{"compound": "CaTe (100)/MgTe (101̄0)", "method": "r2SCAN+rVV10", "work of separation W_sep [J m⁻²]": 0.373, "closest atomic contact across the interface [angstrom]": 2.97, "interface dipole Δ [eV]": -1.24}
{"compound": "I4/mmm In(110) on Pm-3m Cu3Au(100)", "method": "r2SCAN+rVV10", "work of separation W_sep [J m⁻²]": 2.21, "closest atomic contact across the interface [angstrom]": 2.62, "work function difference (In minus Cu₃Au) [eV]": -0.499}
{"compound": "HfS₂ (0001)/SrAl₄O₇ (100)", "method": "r2SCAN+rVV10", "work of separation W_sep [J m⁻²]": 0.30, "closest atomic contact across the interface [angstrom]": 2.81, "interface dipole Δ [eV]": 0.15}
{"compound": "Zr₂Ni (211)/La₂O₂S (0001)", "method": "r2SCAN+rVV10", "remark": "this method failed a lab check: work of separation", "work of separation W_sep [J m⁻²]": 1.96}
{"compound": "NaCl (100)/FeP₂ (101)", "method": "r2SCAN+rVV10", "work of separation W_sep [J m⁻²]": 0.336, "closest atomic contact across the interface [angstrom]": 3.08, "interface dipole Δ [eV]": -0.684}
{"compound": "BiOCl (001)/SbI₃ (011̄2)", "method": "r2SCAN+rVV10", "work of separation W_sep [J m⁻²]": 0.218, "closest atomic contact across the interface [angstrom]": 3.36, "interface dipole Δ [eV]": 0.0108}
{"compound": "hexagonal MoS₂ (0001)/Rb₂PtC₂ (101̄0)", "method": "r2SCAN+rVV10", "work of separation W_sep [J m⁻²]": 0.35, "closest atomic contact across the interface [angstrom]": 3.33, "interface dipole Δ [eV]": 2.60}
{"compound": "Tb (0001)/TmIn₃ (111)", "method": "r2SCAN+rVV10", "work of separation W_sep [J m⁻²]": 2.22, "closest atomic contact across the interface [angstrom]": 3.19, "work function difference (Tb minus TmIn₃) [eV]": -0.837}
{"compound": "Ca₂Si (001)/LiTa₃O₈ (110)", "method": "r2SCAN+rVV10", "work of separation W_sep [J m⁻²]": 1.43, "closest atomic contact across the interface [angstrom]": 2.24}
{"compound": "P4/mmm TaRu(101) on Fm-3m Cu(100), fit 4", "method": "r2SCAN+rVV10", "work of separation W_sep [J m⁻²]": 4.10, "closest atomic contact across the interface [angstrom]": 2.54, "work function difference (TaRu minus Cu) [eV]": 0.108}
{"compound": "AlP (110)/CsPbF₃ (110)", "method": "r2SCAN+rVV10", "work of separation W_sep [J m⁻²]": 1.06, "closest atomic contact across the interface [angstrom]": 1.74, "interface dipole Δ [eV]": 2.19}
{"compound": "CuSe₂ (001)/CaZn₂P₂ (101̄1)", "method": "r2SCAN+rVV10", "remark": "this method failed a lab check: work of separation", "work of separation W_sep [J m⁻²]": 0.70}
{"compound": "Si (110)/Sr₂Ta₂O₇ (010), coincidence cell 2", "method": "r2SCAN+rVV10", "work of separation W_sep [J m⁻²]": 1.01, "closest atomic contact across the interface [angstrom]": 1.78, "interface dipole Δ [eV]": 1.76}
{"compound": "RbI (100)/GeAsSe (001)", "method": "r2SCAN+rVV10", "work of separation W_sep [J m⁻²]": 0.231, "closest atomic contact across the interface [angstrom]": 3.77, "interface dipole Δ [eV]": -0.127}
{"compound": "Nb₅Se₄ (110)/MgSe (100)", "method": "r2SCAN+rVV10", "remark": "this method failed a lab check: work of separation", "work of separation W_sep [J m⁻²]": 0.538}
{"compound": "MgF₂ (100)/KBrO₃ (112̄0)", "method": "r2SCAN+rVV10", "work of separation W_sep [J m⁻²]": 0.571, "closest atomic contact across the interface [angstrom]": 2.13, "interface dipole Δ [eV]": 2.27}
{"compound": "Cu(001) on CaO(001) (rock salt structure)", "method": "r2SCAN+rVV10", "remark": "this method failed a lab check: a work of adhesion's change between two substrates", "work of separation W_sep [J m⁻²]": 0.83, "work of adhesion (capped at twice the metal surface energy) [J m⁻²]": 0.83, "Young–Dupré contact angle [deg]": 126}
{"compound": "B₄C (010)/ScPdSb (110)", "method": "r2SCAN+rVV10", "work of separation W_sep [J m⁻²]": 2.81, "closest atomic contact across the interface [angstrom]": 2.11, "interface dipole Δ [eV]": 0.31}
{"compound": "Zn (0001)/CaO (001) interface", "method": "r2SCAN+rVV10", "remark": "this method failed a lab check: a work of adhesion's change between two substrates", "work of separation W_sep [J m⁻²]": 0.76, "work of adhesion (capped at twice the metal surface energy) [J m⁻²]": 0.76, "Young–Dupré contact angle [deg]": 71}
{"compound": "Sn (100)/TaTe₂ (201̄)", "method": "r2SCAN+rVV10", "work of separation W_sep [J m⁻²]": 0.56, "closest atomic contact across the interface [angstrom]": 3.29, "work function difference (Sn minus TaTe₂) [eV]": -0.87}
{"compound": "CaI₂ (0001)/CuBSe₂ (103)", "method": "r2SCAN+rVV10", "work of separation W_sep [J m⁻²]": 0.184, "closest atomic contact across the interface [angstrom]": 2.71, "interface dipole Δ [eV]": -0.375}
{"compound": "cubic C (100)/Gd₂Ti₂O₇ (100)", "method": "r2SCAN+rVV10", "work of separation W_sep [J m⁻²]": 1.21, "closest atomic contact across the interface [angstrom]": 1.37, "interface dipole Δ [eV]": 0.50}
{"compound": "RuAl (110)/Bi₄Se₃ (0001)", "method": "r2SCAN+rVV10", "work of separation W_sep [J m⁻²]": 1.72, "closest atomic contact across the interface [angstrom]": 2.46, "work function difference (RuAl minus Bi₄Se₃) [eV]": -0.17}
{"compound": "TaN (101̄0) [P6̄2m]/TeO₂ (110)", "method": "r2SCAN+rVV10", "remark": "this method failed a lab check: work of separation", "work of separation W_sep [J m⁻²]": 3.20}
{"compound": "F-43m BeSe(110) on F-43m InP(110)", "method": "r2SCAN+rVV10", "work of separation W_sep [J m⁻²]": 0.307, "closest atomic contact across the interface [angstrom]": 2.19, "interface dipole Δ [eV]": -0.0293}
{"compound": "Ca₃SnO (110)/As₂Se₃ (010)", "method": "r2SCAN+rVV10", "work of separation W_sep [J m⁻²]": 1.14, "closest atomic contact across the interface [angstrom]": 2.66, "interface dipole Δ [eV]": -1.95}
{"compound": "PtTe (0001)/Y₃Ge₄ (001)", "method": "r2SCAN+rVV10", "work of separation W_sep [J m⁻²]": 1.25, "closest atomic contact across the interface [angstrom]": 2.74, "work function difference (PtTe minus Y₃Ge₄) [eV]": 1.88}
{"compound": "P41212 MgAs4(100) on Fd-3m Si(100), fit 2", "method": "r2SCAN+rVV10", "work of separation W_sep [J m⁻²]": 1.16, "closest atomic contact across the interface [angstrom]": 2.37, "interface dipole Δ [eV]": -0.443}
{"compound": "Fe (110)/NiS (112̄0)", "method": "r2SCAN+rVV10", "work of separation W_sep [J m⁻²]": 3.13, "closest atomic contact across the interface [angstrom]": 2.25, "work function difference (Fe minus NiS) [eV]": -0.61}
{"compound": "La₂BiO₂ (103)/YGe₃ (010)", "method": "r2SCAN+rVV10", "work of separation W_sep [J m⁻²]": 1.50, "closest atomic contact across the interface [angstrom]": 2.21, "work function difference (La₂BiO₂ minus YGe₃) [eV]": 0.976}
{"compound": "Pnma CaMnO3(010) on P4/nmm SrTiN2(001)", "method": "r2SCAN+rVV10", "work of separation W_sep [J m⁻²]": 3.67, "closest atomic contact across the interface [angstrom]": 1.94, "interface dipole Δ [eV]": 3.65}
{"compound": "bcc W (110)/RbO (011)", "method": "r2SCAN+rVV10", "remark": "this method failed a lab check: work of separation", "work of separation W_sep [J m⁻²]": 0.521}